Calculated properties

Y3Rh7Pt2 [R-3m] by r²SCAN => plasma energy 3.48 eV, root mean square (RMS) electron velocity on the Fermi surface 3.45 ×10⁵ m/s, ρλ 15.0 ×10⁻¹⁶ Ω m², smallest principal plasma frequency 3.31 eV, maximum plasma frequency 3.56 eV, ρλ along the most favorable axis 14.9 ×10⁻¹⁶ Ω m²
Rb5AtCl4 [C2/m] by r2SCAN+rVV10 => ΔE_hull 25 meV per atom, volumetric mass density 3.40 g/cm³, formation energy with SOC -2.080 eV atom⁻¹
calcium ferrite-type MgAl2O4 [Pnma], H_i, in the growth environment that most promotes this defect by r2SCAN with HSE06 band edges => formation energy ΔE_f with the Fermi level at the center of the bandgap 2.65 eV
BaRhZn2Ga [P4/mmm] by r²SCAN => ε_2 at 0.5 eV excluding the intraband (Drude) term 4.6, ε_2 at 0.75 eV excluding the intraband (Drude) term 6.3, ε_2 at 1 eV excluding the intraband (Drude) term 8.4, ε_2 at 1.25 eV excluding the intraband (Drude) term 8.3, ε_2 at 1.5 eV excluding the intraband (Drude) term 6.6, ε_2 at 2 eV excluding the intraband (Drude) term 13
tetragonal Rb2PoI6 [I4/m] by r2SCAN shifted to the HSE06 gap + SOC => static index of refraction (electronic only) 2.53, clamped-ion dielectric permittivity ε(∞) 6.38, index of refraction at 589 nm 3.44, long-wavelength Δn 0.103, birefringence (λ = 589 nm) 0.027, photon energy hν at the 1 per micron onset of direct absorption 1.74 eV
B13C2 [R-3m], (0001) surface, ending in half a plane of B over 3 B by r²SCAN => work function 5.26 eV
monoclinic XeC2O4F2 [C2/m], under biaxial strain of -4.5% in the (100) plane by rVV10 (remark: without LO-TO splitting) => maximum zone-center phonon frequency (no LO-TO splitting) 2279 1/cm
monoclinic LaAg3P2S8 [C2/c], Ag_i by DD-RSH-CAM => trap level E_t − E_v (+/-) 2.64 eV, trap depth E_c − E_t (+/-) 1.03 eV
monoclinic RbIn5S8 [C2/m], H_i by DD-RSH-CAM (remark: further charges may be stable) => trap level E_t − E_v (+/0) 2.74 eV, trap depth E_c − E_t (+/0) 0.00 eV
monoclinic Na3La2CeS6 [C2/m] by HSE06 => theoretical VBM–CBM gap 2.91 eV
Th2O(PO4)2 [Cmce], F on O's site, site 4a at 0 0 0 by HSE06 => trap level E_t − E_v (+/0) 5.99 eV, trap depth E_c − E_t (+/0) 0.96 eV
SnCu [Cmcm] by PET-OMat-S (machine-learned potential) => heat of formation 0.02 eV atom⁻¹
tetragonal Ta2Ti2GeSi [P4mm] by r²SCAN (remark: without LO-TO splitting) => maximum zone-center phonon frequency (no LO-TO splitting) 419 1/cm
orthorhombic FeAl2 [Fddd] by r²SCAN => heat of formation -0.23 eV atom⁻¹; vs measured: FeAl2 (P-1): formation enthalpy -81.59 kJ/mol (298 K)
triclinic C15H18Cl2O3 [P-1] by HSE06 => theoretical VBM–CBM gap 5.17 eV
rhombohedral Rh(NO3)3 [R-3c] by HSE06 => atomic volume 15.3 Å3/atom
monoclinic SrPt2AlSn [P21/m] by r²SCAN => small-sphere absorption in water over the 400–700 nm range 29 μm²/μm³, small-sphere absorption in water over the 700–1350 nm range 5.4 μm²/μm³
HfTa2Te6 [C2/m] by r2SCAN+rVV10 => volumetric mass density 8.53 g/cm³, energy relative to competing phases 41 meV per atom, cohesive energy E_c 4.84 eV atom⁻¹, DOS(E_F) 0.51 per eV per atom
ZrPd3Au4 [Immm] by r²SCAN (remark: metallic, and in good metals electrons carry most of the heat) => B/G 3.34, compressional wave velocity 3.93 km/s, shear wave velocity 1.82 km/s, Debye sound velocity v_D 2.05 km/s, Debye temperature 238 K, minimum lattice thermal conductivity 0.64 W/m·K
rock-salt MgO, Li_Mg–Sc_Mg by HSE06 => complex binding energy (positive if bound) for Fermi energy at the valence band edge 0.14 eV, complex binding energy (positive if bound) for Fermi energy at mid-gap 0.53 eV, complex binding energy (positive if bound) for Fermi energy at the conduction band edge 0.26 eV, complex binding energy (positive if bound) for neutral pair from neutral constituents 6.42 eV
orthorhombic Ba2IrO3 [Immm] by PBEsol + SOC => plasma frequency 2.9 eV, RMS Fermi speed 0.42 ×10⁶ m/s, ω_log 22 meV, α²F(ω)/ω-weighted RMS phonon energy 38 meV, EPC constant λ × second moment of the phonon energy ⟨ω²⟩ 150 meV², phonon energy ħω where cumulative λ(ω) reaches λ/2 17 meV
rhombohedral Li3NpS3 [R-3] by HSE06 => theoretical VBM–CBM gap 2.54 eV
triclinic C13H15NO2 [P-1] by r2SCAN+rVV10 => ΔE_hull 225 meV per atom, cohesive energy E_c 4.82 eV atom⁻¹, volumetric mass density 1.37 g/cm³
hexagonal V4AlSiC2 [P-6m2] by r²SCAN => average QTAIM charge of V 1.14 e, average QTAIM charge of Al -0.28 e, average QTAIM charge of Si -0.79 e, average QTAIM charge of C -1.75 e